Computed values

Formula	Symmetry	System	Functional	Result
SrGaSi	P63/mmc, hexagonal	-	DFT (r2SCAN)	reflectance trough wavelength 400 nm; dip reflectance 38 %
BaLaPd2Ga2	P-3m1, trigonal	-	DFT (r2SCAN)	bare plasma frequency ωpl 4.13 eV; Fermi velocity vF (rms) 5.07 ×10⁵ m/s; bulk resistivity × electron mean free path 16.0 ×10⁻¹⁶ Ω m²; ωp,min 3.15 eV; maximum Drude plasma frequency 4.54 eV; resistivity scaling figure of merit ρλ for the best axis 14.2 ×10⁻¹⁶ Ω m²
Rb2NaNpF6	P-1	-	DFT (r2SCAN)	Np spin moment magnitude (with SOC) 3.29 Bohr magnetons; total spin magnetization with SOC 3.88 μB per formula unit
Sr2AuO2Cl	R-3m, rhombohedral	-	hybrid DFT (HSE06)	theoretical minimum direct energy gap 3.90 eV; theoretical band gap including spin-orbit coupling 3.73 eV; theoretical minimum direct band gap with spin-orbit coupling 3.73 eV
C3H6O2	Pnma, orthorhombic	-	hybrid DFT (HSE06)	theoretical VBM–CBM gap 5.65 eV
C12H17IO3	P21	-	r²SCAN with spin–orbit coupling	valence-band spin-splitting energy 12 meV; spin-splitting parameter α of the valence band 0.12 eV Å; spin-splitting energy ΔE (CB) 0.00 meV
CsNpNbO6	Imma	-	DFT (r2SCAN)	energy above the ground-state hull 0.0 meV per atom; cohesive energy per atom 6.06 eV/atom; ρ 5.99 g/cm^3; formation enthalpy with spin-orbit coupling -2.923 eV/atom
MgCo5MnO12	P1, triclinic	-	r²SCAN+U+rVV10	electron effective mass parallel to the layers 3.8 m_0; electron DOS mass mde 6.9 m_0; conduction-band effective DOS at 300 K 4.6e+20 cm^-3; spacing of the two lowest conduction bands in the spin channel of the CBM 0.05 eV; ΔE from CBM to opposite-spin CBM 0.02 eV; mh 3.5 m_0
C5H11N2O5P	P-1, triclinic	-	r²SCAN+rVV10	45 component of the elastic stiffness tensor in Voigt notation -0.3 GPa; 46 component of the elastic stiffness tensor in Voigt notation 0.0 GPa; 56 component of the elastic stiffness tensor in Voigt notation -0.4 GPa
Tl6SCl4	P4/mnc, tetragonal	-	r²SCAN+rVV10 shifted to the HSE06 gap	static refractive index n(0) 2.51; high-frequency dielectric constant 6.30; n at 589 nm 2.79; zero-frequency electronic birefringence Δn(0) 0.122; birefringence (λ = 589 nm) 0.318; E_onset (direct absorption, α = 1/μm) 2.32 eV
SrCu4Al8	I4/mmm, tetragonal	-	DFT (r2SCAN)	absolute value of the nuclear quadrupole coupling constant of copper 11.1 MHz; frequency of the uppermost Cu NQR line 5.96 MHz
Nb3Ru4In	R-3m, rhombohedral	(0001)-plane biaxial strain: +0.75%	MACE-MPA-0 (machine-learned potential)	E_strained − E_unstrained 1.781 meV per atom; average in-plane normal stress (+ tensile, − compressive) 2.323 GPa